formula & symmetry & theory & g(EF) [per eV per atom] \\
\hline
intermetallic La8CoIn3 & P6_3mc, no. 186 & r2SCAN & 0.34 \\
intermetallic VAu6Zn & P4/mmm, no. 123 & r2SCAN & 0.35 \\
WFePt4 & P4/mmm & r2SCAN & 0.58 \\
titanium iron silicide (Ti4Fe2Si5) & Ibam, no. 72 & r2SCAN & 0.46 \\
Rb2LiPdBr6 & R-3m & r²SCAN+rVV10 & 0.21 \\
lanthanum yttrium carbide (La4YC10) & Fmmm, no. 69 & r2SCAN & 0.33 \\
intermetallic VFe4Ga & Cmmm, no. 65 & r2SCAN & 0.63 \\
intermetallic Rh4Al & I4/m, no. 87 & r2SCAN & 1.08 \\
WRh4Pt7 & P-1 & r2SCAN & 1.23 \\
intermetallic Co2MoGa & P4/mmm, no. 123 & r2SCAN & 0.33 \\
intermetallic CoPd3Zn4 & P4/mmm, no. 123 & r2SCAN & 0.27 \\
intermetallic Zr4FeRh & P4/mcc, no. 124 & r2SCAN & 0.90 \\
antiperovskite Co3PdN & - & r2SCAN & 0.77 \\
magnesium nickel boride (MgNi4B4) & P4_2/n, no. 86 & r2SCAN & 0.47 \\
MnTeF2 & R-3m, no. 166 & r²SCAN+U+rVV10 & 0.30 \\
lanthanum rhodium platinum bromide (La4RhPtBr2) & P2/m, no. 10 & r²SCAN+rVV10 & 0.63 \\